Computed values

PET-OMAD-S (machine-learned potential) gives BiInO₃ (R3c, No. 161) a lowest optical phonon at the zone centre (negative if imaginary) of 81.67 cm⁻¹, a mean linear thermal expansion coefficient at 300 K of 10.77 10⁻⁶/K, a mean Grüneisen parameter at 300 K of 1.214, a heat capacity at constant pressure at 300 K of 107.05 J/(mol K) and an entropy at 298.15 K of 129.65 J/(mol K).
PET-OMAD-S (machine-learned potential) gives Al₃As₅Ga₂ (Imm2, No. 44) a lowest optical phonon at the zone centre (negative if imaginary) of 64.12 cm⁻¹, a mean linear thermal expansion coefficient at 300 K of 4.116 10⁻⁶/K, a mean Grüneisen parameter at 300 K of 0.494, a heat capacity at constant pressure at 300 K of 226.7 J/(mol K) and an entropy at 298.15 K of 308.4 J/(mol K).
PET-OMAD-S (machine-learned potential) gives L21 Cu₂InY a lowest optical phonon at the zone centre (negative if imaginary) of 107.7 cm⁻¹, a mean linear thermal expansion coefficient at 300 K of 17.36 10⁻⁶/K, a mean Grüneisen parameter at 300 K of 2.051, a heat capacity at constant pressure at 300 K of 99.64 J/(mol K) and an entropy at 298.15 K of 160.96 J/(mol K).
DFT (PBEsol) gives Al₂SrTe₄ (I422, No. 97) a lowest optical phonon at the zone centre (negative if imaginary) of 37.08 cm⁻¹, a mean linear thermal expansion coefficient at 300 K of 15.58 10⁻⁶/K, a thermal expansion coefficient across the c axis at 300 K of 18.27 10⁻⁶/K, a thermal expansion coefficient along the c axis at 300 K of 10.19 10⁻⁶/K, a mean Grüneisen parameter at 300 K of 1.042 and a heat capacity at constant pressure at 300 K of 167.51 J/(mol K).